Simulation summary

Al₂MgNa₂O₁₂P₂Si in I4₁/acd, #142 / r2SCAN / cell volume V: 1541 Å³ / number of formula units Z: 8
CaLaGaSi in Amm2 / HSE06 / unit cell volume: 208.6 Å³ / number of atoms in the cell: 8
CuLaSb₂ in P4/nmm, #129 / r2SCAN / unit cell volume (8 atoms): 201.1 Å³
BrCaMnSb in Pmm2, #25 / MACE-MPA-0 (machine-learned potential) (remark: not the ground state) / volume of the unit cell: 118.0 Å³ / number of atoms in the cell: 4
HfO₄Zn₂ in C2/m, #12 / r2SCAN / cell volume V (Z = 2): 178.1 Å³
Au₅Cr₂Rh in I4/mmm, #139 / r2SCAN / volume of the conventional unit cell (16 atoms): 261.5 Å³ / volume per atom: 16.35 Å³
As₂CuPdSr₂ in P6̄m2, #187 / PBEsol / cell volume V (6 atoms): 134.6 Å³
Ba₂GaTe₄ in P2₁/m, #11 / PBEsol / unit-cell volume: 493.0 Å³ / number of formula units Z: 2 / volume per atom: 35.21 Å³